{"formula": "rubidium uranium osmium oxide RbUOsO₆", "sg": "Imma", "xc": "r2SCAN", "electron density of states mass [m_e]": 4.6, "effective density of conduction states at 300 K [per cm³]": 2.5e+20, "distance to the next conduction band of its spin [eV]": 0.13, "hole mass [m_e]": 1.0, "hole density of states mass [m_e]": 4.6, "effective density of valence states at 300 K [per cm³]": 2.5e+20}
{"formula": "sarcopside-type cobalt phosphate", "sg": "P2₁/c", "xc": "r2SCAN+U", "electron density of states mass [m_e]": 8.5, "effective density of conduction states at 300 K [per cm³]": 6.3e+20, "distance to the next conduction band of its spin [eV]": 0.00, "distance to the conduction bottom of the other spin [eV]": 0.18, "hole mass [m_e]": 7.8, "hole density of states mass [m_e]": 6.4}
{"formula": "K₃TbGe₃O₁₀H₂", "sg": "Pnma", "xc": "r2SCAN", "electron density of states mass [m_e]": 0.48, "effective density of conduction states at 300 K [per cm³]": 8.3e+18, "distance to the next conduction band [eV]": 0.68, "hole mass [m_e]": 17, "hole density of states mass [m_e]": 20, "effective density of valence states at 300 K [per cm³]": 2.3e+21}
{"formula": "RhKSeS", "sg": "R3m", "xc": "r2SCAN", "electron density of states mass [m_e]": 1.5, "effective density of conduction states at 300 K [per cm³]": 4.7e+19, "distance to the next conduction band [eV]": 0.99, "hole mass [m_e]": 1.5, "hole density of states mass [m_e]": 5.8, "effective density of valence states at 300 K [per cm³]": 3.5e+20}
{"formula": "KTlIn2Cl8", "sg": "I-4", "xc": "r2SCAN+rVV10", "electron density of states mass [m_e]": 5.6, "effective density of conduction states at 300 K [per cm³]": 3.3e+20, "distance to the next conduction band [eV]": 0.29, "hole mass [m_e]": 4.5, "hole density of states mass [m_e]": 8.1, "effective density of valence states at 300 K [per cm³]": 5.8e+20}
{"formula": "thallium mercury uranium bromide TlHgUBr₆", "sg": "P3̄1c", "xc": "r2SCAN+U", "electron density of states mass [m_e]": 20, "effective density of conduction states at 300 K [per cm³]": 2.3e+21, "distance to the next conduction band of its spin [eV]": 0.00, "hole mass [m_e]": 3.9, "hole density of states mass [m_e]": 3.4, "effective density of valence states at 300 K [per cm³]": 1.6e+20}
{"formula": "RbPuH2Br8", "sg": "P-1", "xc": "r2SCAN+rVV10", "electron density of states mass [m_e]": 22, "effective density of conduction states at 300 K [per cm³]": 2.7e+21, "distance to the next conduction band of its spin [eV]": 0.08, "hole mass [m_e]": 4.3, "hole density of states mass [m_e]": 5.6, "effective density of valence states at 300 K [per cm³]": 3.3e+20}
{"formula": "calcium disulfide", "sg": "I4/mcm", "xc": "r2SCAN", "electron density of states mass [m_e]": 2.6, "effective density of conduction states at 300 K [per cm³]": 1.1e+20, "distance to the next conduction band [eV]": 0.36, "hole mass [m_e]": 0.48, "hole density of states mass [m_e]": 0.60, "effective density of valence states at 300 K [per cm³]": 1.2e+19}
{"formula": "NaLiO2", "sg": "P63/mmc", "xc": "r2SCAN", "electron density of states mass [m_e]": 0.66, "effective density of conduction states at 300 K [per cm³]": 1.3e+19, "distance to the next conduction band [eV]": 2.54, "hole mass [m_e]": 3.9, "hole density of states mass [m_e]": 5.9, "effective density of valence states at 300 K [per cm³]": 3.6e+20}
{"formula": "C₁₈H₁₄Cl₂N₂Pd", "sg": "C2/c", "xc": "r2SCAN+rVV10", "electron density of states mass [m_e]": 7.3, "effective density of conduction states at 300 K [per cm³]": 4.9e+20, "distance to the next conduction band [eV]": 0.00, "hole mass [m_e]": 19, "hole density of states mass [m_e]": 16, "effective density of valence states at 300 K [per cm³]": 1.6e+21}
{"formula": "HfNF", "sg": "R3̄m", "xc": "r2SCAN", "electron density of states mass [m_e]": 4.3, "effective density of conduction states at 300 K [per cm³]": 2.2e+20, "distance to the next conduction band [eV]": 1.67, "hole mass [m_e]": 1.4, "hole density of states mass [m_e]": 5.6, "effective density of valence states at 300 K [per cm³]": 3.3e+20}
{"formula": "TlFeF6", "sg": "P-31c", "xc": "r2SCAN+U", "electron density of states mass [m_e]": 0.75, "effective density of conduction states at 300 K [per cm³]": 1.6e+19, "distance to the next conduction band of its spin [eV]": 0.31, "hole mass [m_e]": 3.6, "hole density of states mass [m_e]": 6.5, "effective density of valence states at 300 K [per cm³]": 4.1e+20}
{"formula": "NaBiS₂O₈", "sg": "P2₁/m", "xc": "r2SCAN", "electron density of states mass [m_e]": 1.4, "effective density of conduction states at 300 K [per cm³]": 4.2e+19, "distance to the next conduction band [eV]": 0.32, "hole mass [m_e]": 3.1, "hole density of states mass [m_e]": 7.5, "effective density of valence states at 300 K [per cm³]": 5.1e+20}
{"formula": "YInTe2", "sg": "Amm2", "xc": "r2SCAN+rVV10", "electron density of states mass [m_e]": 0.51, "effective density of conduction states at 300 K [per cm³]": 9.1e+18, "distance to the next conduction band [eV]": 0.75, "hole mass [m_e]": 0.14, "hole density of states mass [m_e]": 0.51, "effective density of valence states at 300 K [per cm³]": 9.1e+18}
{"formula": "yttrium scandium sulfide YSc₃S₆", "sg": "P2₁/m", "xc": "r2SCAN", "electron density of states mass [m_e]": 1.1, "effective density of conduction states at 300 K [per cm³]": 2.8e+19, "distance to the next conduction band [eV]": 0.45, "hole mass [m_e]": 0.68, "hole density of states mass [m_e]": 0.92, "effective density of valence states at 300 K [per cm³]": 2.2e+19}
{"formula": "bismuth manganese selenide Bi₄MnSe₇", "sg": "C2/m", "xc": "r2SCAN+rVV10", "electron density of states mass [m_e]": 0.22, "effective density of conduction states at 300 K [per cm³]": 2.6e+18, "distance to the next conduction band of its spin [eV]": 0.36, "hole mass [m_e]": 1.2, "hole density of states mass [m_e]": 2.1, "effective density of valence states at 300 K [per cm³]": 7.4e+19}
{"formula": "potassium americium chloride K₂AmCl₆", "sg": "P2₁/c", "xc": "r2SCAN+rVV10", "electron density of states mass [m_e]": 5.2, "effective density of conduction states at 300 K [per cm³]": 3e+20, "distance to the next conduction band of its spin [eV]": 0.00, "distance to the conduction bottom of the other spin [eV]": 2.25, "hole mass [m_e]": 3.9, "hole density of states mass [m_e]": 2.8}
{"formula": "VRb₂IBr₅", "sg": "Imm2", "xc": "r2SCAN+U+rVV10", "electron density of states mass [m_e]": 1.1, "effective density of conduction states at 300 K [per cm³]": 3e+19, "distance to the next conduction band of its spin [eV]": 0.22, "distance to the conduction bottom of the other spin [eV]": 1.00, "hole mass [m_e]": 1.2, "hole density of states mass [m_e]": 1.5}
{"formula": "copper sulfate", "sg": "P1̄", "xc": "r2SCAN", "electron density of states mass [m_e]": 13, "effective density of conduction states at 300 K [per cm³]": 1.2e+21, "distance to the next conduction band of its spin [eV]": 0.00, "hole mass [m_e]": 2.7, "hole density of states mass [m_e]": 2.6, "effective density of valence states at 300 K [per cm³]": 1.1e+20}
{"formula": "cesium cerium mercury telluride CsCeHgTe₃", "sg": "Cmcm", "xc": "r2SCAN+rVV10", "electron density of states mass [m_e]": 0.36, "effective density of conduction states at 300 K [per cm³]": 5.5e+18, "distance to the next conduction band of its spin [eV]": 0.15, "hole density of states mass [m_e]": 28, "effective density of valence states at 300 K [per cm³]": 3.8e+21, "distance to the next valence band of its spin [eV]": 0.00}
{"formula": "silver lead plutonium chloride AgPbPuCl₆", "sg": "P4₂nm", "xc": "r2SCAN+rVV10", "electron density of states mass [m_e]": 16, "effective density of conduction states at 300 K [per cm³]": 1.6e+21, "distance to the next conduction band of its spin [eV]": 0.00, "distance to the conduction bottom of the other spin [eV]": 1.60, "hole density of states mass [m_e]": 26, "effective density of valence states at 300 K [per cm³]": 3.4e+21}
{"formula": "Li4RhTiO6", "sg": "C2", "xc": "r2SCAN", "electron density of states mass [m_e]": 9.9, "effective density of conduction states at 300 K [per cm³]": 7.8e+20, "distance to the next conduction band of its spin [eV]": 2.06, "hole mass [m_e]": 3.6, "hole density of states mass [m_e]": 3.3, "effective density of valence states at 300 K [per cm³]": 1.5e+20}
{"formula": "copper(III) oxide", "sg": "R3̄c", "xc": "r2SCAN", "electron density of states mass [m_e]": 8.1, "effective density of conduction states at 300 K [per cm³]": 5.8e+20, "distance to the next conduction band of its spin [eV]": 0.00, "hole mass [m_e]": 1.9, "hole density of states mass [m_e]": 7.4, "effective density of valence states at 300 K [per cm³]": 5.1e+20}
{"formula": "ULMOF-2 (dilithium biphenyldicarboxylate)", "xc": "r2SCAN+rVV10", "electron density of states mass [m_e]": 6.6, "effective density of conduction states at 300 K [per cm³]": 4.2e+20, "distance to the next conduction band [eV]": 0.00, "hole mass [m_e]": 9.6, "hole density of states mass [m_e]": 7.8, "effective density of valence states at 300 K [per cm³]": 5.4e+20}
{"formula": "Cs2MnPo2", "sg": "Ibam", "xc": "r2SCAN+rVV10", "electron density of states mass [m_e]": 0.27, "effective density of conduction states at 300 K [per cm³]": 3.6e+18, "distance to the next conduction band of its spin [eV]": 0.52, "hole mass [m_e]": 3.8, "hole density of states mass [m_e]": 6.3, "effective density of valence states at 300 K [per cm³]": 4e+20}
{"formula": "cerium indium sulfide Ce₃InS₆", "sg": "P2₁2₁2", "xc": "r2SCAN", "electron density of states mass [m_e]": 0.77, "effective density of conduction states at 300 K [per cm³]": 1.7e+19, "distance to the next conduction band of its spin [eV]": 0.00, "distance to the conduction bottom of the other spin [eV]": 0.05, "hole mass [m_e]": 39, "hole density of states mass [m_e]": 14}
{"formula": "Ba2OsOF6", "sg": "Cc", "xc": "r2SCAN", "electron density of states mass [m_e]": 5.6, "effective density of conduction states at 300 K [per cm³]": 3.3e+20, "distance to the next conduction band of its spin [eV]": 0.07, "hole mass [m_e]": 4.1, "hole density of states mass [m_e]": 16, "effective density of valence states at 300 K [per cm³]": 1.6e+21}
{"formula": "calcium astatide", "sg": "P3̄m1", "xc": "r2SCAN+rVV10", "electron density of states mass [m_e]": 2.2, "effective density of conduction states at 300 K [per cm³]": 8.4e+19, "distance to the next conduction band [eV]": 0.90, "hole mass [m_e]": 0.75, "hole density of states mass [m_e]": 0.91, "effective density of valence states at 300 K [per cm³]": 2.2e+19}
{"formula": "barium strontium molybdenum nitride Ba₇Sr₅Mo₄N₁₆", "sg": "P2₁", "xc": "r2SCAN", "electron density of states mass [m_e]": 1.8, "effective density of conduction states at 300 K [per cm³]": 6.1e+19, "distance to the next conduction band [eV]": 0.05, "hole mass [m_e]": 7.4, "hole density of states mass [m_e]": 6.2, "effective density of valence states at 300 K [per cm³]": 3.9e+20}
{"formula": "Hg(AsF6)Cl", "sg": "C2", "xc": "r2SCAN", "electron density of states mass [m_e]": 0.67, "effective density of conduction states at 300 K [per cm³]": 1.4e+19, "distance to the next conduction band [eV]": 3.38, "hole mass [m_e]": 5.8, "hole density of states mass [m_e]": 15, "effective density of valence states at 300 K [per cm³]": 1.5e+21}
{"formula": "cesium mercury molybdenum chloride CsHgMoCl₆", "sg": "P312", "xc": "r2SCAN+U+rVV10", "electron density of states mass [m_e]": 1.4, "effective density of conduction states at 300 K [per cm³]": 4.3e+19, "distance to the next conduction band of its spin [eV]": 0.18, "hole mass [m_e]": 6.8, "hole density of states mass [m_e]": 9.1, "effective density of valence states at 300 K [per cm³]": 6.9e+20}
{"formula": "Sr₂MgZn₂Sn₂P₄O₁₆", "sg": "P1", "xc": "r2SCAN", "electron density of states mass [m_e]": 1.8, "effective density of conduction states at 300 K [per cm³]": 6.1e+19, "distance to the next conduction band [eV]": 1.38, "hole mass [m_e]": 2.1, "hole density of states mass [m_e]": 5.8, "effective density of valence states at 300 K [per cm³]": 3.5e+20}